Calculated properties

We ran r2SCAN+rVV10 on rhombohedral Y8PtTe4S3 in R-3m, #166 and found that its reflectivity at 450 nm is 26 %, its reflectivity at 550 nm is 28 %, its reflectivity at 633 nm is 39 % and its reflectivity at 650 nm is 40 %.
We ran r²SCAN on the (11-20) surface of VTi3C3N in R3m (7.5 Å film) and found that its density of states within about 0.2 eV of the Fermi energy is 0.344 states/eV per atom.
When tetragonal Al2Pt in I4/mcm, #140 is calculated with optB86b-vdW, the density of states within about 0.4 eV of the Fermi energy is 0.395 states/eV per atom.
When the point defect Se_Zn in orthorhombic MgZnSe2 in Pmn21, #31 (defect formation energy minimized over growth conditions) is calculated with r2SCAN+rVV10 with HSE06 band edges, the E_f(q = +2, EF = E_VBM) is 0.68 eV, the E_f(q = +1, EF = E_VBM) is 1.02 eV, the E_f(q = 0, EF = E_VBM) is 1.81 eV, the E_f(q = -1, EF = E_VBM) is 3.85 eV and the E_f(q = -2, EF = E_VBM) is 6.19 eV.
We ran r2SCAN + SOC on trigonal Ti4Co2Pt3 in P-3m1, #164 and found that its theoretical maximum energy product is 21 kJ/m³ and its net spin magnetization is 0.33 T.
We ran vdW-DF-cx on ZrTe2 in P-3m1 and found that its magnetic moment is 0.00 μ_B/atom.
We ran r²SCAN on the V_B-V_N associate in h-BN in P63/mmc, #194 (remark: v_B can rearrange into a lower defect) and found that its pairing energy (positive if bound) for (V_B–V_N)[0] from V_B[1-] + V_N[1+] is 4.36 eV and its pairing energy (positive if bound) for (V_B–V_N)[1-] from V_B[1-] + V_N[0] is 5.68 eV.
When hexagonal SnNb3S6 in P6322, #182 is calculated with r²SCAN, the dNN(Nb–S) is 2.48 Å and the dNN(Sn–S) is 2.84 Å.